DFT results

At the DFT (r2SCAN) level, ZrSrF$_6$ (Cmme) shows a unit-cell volume of 440.6 Å³ and a number of formula units Z of 4.
According to DFT (PBE), beta′-AgCd has a unit-cell volume (2 atoms) of 37.74 Å³.
At the r2SCAN+D4 level, Ce$_2$CH$_2$ (P$\bar{3}$m1) shows a unit-cell volume (5 atoms) of 76.75 Å³.
According to OFR2, MgHgO2 (C2/c) has a unit-cell volume (16 atoms) of 207.4 Å³ and a volume per atom of 12.96 Å³.
At the r2SCAN+U level, double perovskite MoNiBa$_2$O$_6$ (Fm$\bar{3}$m) shows a unit-cell volume of 525.2 Å³, a number of formula units Z of 4 and a volume per atom of 13.13 Å³.
According to DFT (r2SCAN), Ag$_3$NaO$_2$ (Ibam) has a unit-cell volume of 379.9 Å³ and a number of atoms in the cell of 24.
According to MACE-MPA-0 (machine-learned potential), HfTi$_2$PbO$_6$ (P4/mmm) (remark: doubtful: it relaxed to a cell whose proportions differ from the given one's by over 8%) has a unit-cell volume (10 atoms) of 118.4 Å³.
According to revPBE+D3, alpha-cadmium sulphate has a unit-cell volume (Z = 2) of 150.1 Å³ and a volume per atom of 12.51 Å³.
According to DFT (LDA), Ti$_2$LaKO$_6$ (P4/mmm) has a unit-cell volume of 114.9 Å³ and a number of formula units Z of 1.
According to GFN1-xTB (tight binding), Ga$_3$YN$_4$ (Pmm2) has a unit-cell volume (8 atoms) of 97.18 Å³.
According to DFT (PBEsol), Fe5IrSi2 (P-4m2) has a unit-cell volume of 89.93 Å³ and a number of formula units Z of 1.
At the HISS level, Hf8Rh2AgAu (I4/mmm) shows a unit-cell volume (24 atoms) of 471.9 Å³ and a volume per atom of 19.66 Å³.